Formula & Space group & Case & Theory & Remark & Result \\
\hline
C12H10N2O4SZn & C2/c & (011) surface, ending in H (out of CH3) over N (out of HNO), CH (out of C2H), C (out of C2H), H, HO (out of HNO), CH2 (out of CH3) and H, from the bulk band edges & HSE & - & surface ionization potential 6.92 eV \\
CaY2Cu2Au & I4mm & - & r²SCAN & - & E_f -0.41 eV atom⁻¹ \\
monoclinic NaErPO4F & C2/m, no. 12 & - & r²SCAN & without LO-TO splitting & highest phonon wavenumber at q = 0 (without LO–TO splitting) 1089 cm⁻¹ \\
Y2Pt & Pnma & - & r²SCAN & - & density of electronic states g(E) within roughly 0.4 eV on either side of the Fermi level 0.895 states/eV per atom \\
rhombohedral InGd3O6 & R-3, no. 148 & - & r2SCAN+rVV10 & - & elongation of the Wulff shape 1; equilibrium morphology flatness 1.05; relative area of the most exposed facet family in the Wulff construction 33 %; Wulff-averaged surface energy 1.45 J/m^2; E_form (5 nm NP) -3.128 eV atom⁻¹; equilibrium crystal shape (ECS) sphericity Ψ 0.94 \\
hexagonal Mg6Ca2Ge3 & P-62m, no. 189 & - & r²SCAN & - & electron population outside the atomic regions per formula unit 1.41 \\
orthorhombic NiAgSbS3 & P212121, no. 19 & Te_{Sb} & r2SCAN with HSE06 band edges & - & (+/0) level relative to the valence band maximum 0.99 eV; (+/0) level's depth below the conduction band minimum 0.73 eV; (0/−) level relative to the valence band maximum 1.20 eV; (0/−) level's depth below the conduction band minimum 0.53 eV \\
monoclinic CoTi2Zr2 & C2/m, no. 12 & - & r²SCAN & - & compression modulus 107 GPa \\
stannite-type InMn2CuSe4 & I-42m, no. 121 & uniaxially strained by -1% along [110] & r²SCAN & - & volume per atom 24.6 A^3/atom \\
tetragonal Al10NiLa2 & I4/mmm, no. 139 & - & r²SCAN & - & colour parameter L* 82; a* value 0.00; b* 3; chroma C* 3 \\
C11H20N2O2 & Pc & - & r2SCAN+rVV10 & - & C 2p electron count per atom (filled states) 2.9; centroid of the occupied C 2p PDOS (E_VBM = 0) -3.92 eV; H 1s electron count per atom (filled states) 0.7; centroid of the occupied H 1s PDOS (E_VBM = 0) -4.27 eV; O 2p electron count per atom (filled states) 4.7; centroid of the occupied O 2p PDOS (E_VBM = 0) -2.73 eV \\
cubic PdCs2F6 & Fm-3m, no. 225 & hole carriers & HSE06 + SOC & The holes are so heavy that they may hop rather than move in bands, which the calculation assumes & Seebeck coefficient at 300 K and a carrier concentration of 1e+18 cm⁻³ 812 μV K⁻¹; Seebeck coefficient at 300 K and a carrier concentration of 1e+19 cm⁻³ 614 μV K⁻¹; Seebeck coefficient at 300 K and a carrier concentration of 1e+20 cm⁻³ 416 μV K⁻¹; Seebeck coefficient at 300 K and a carrier concentration of 1e+21 cm⁻³ 226 μV K⁻¹ \\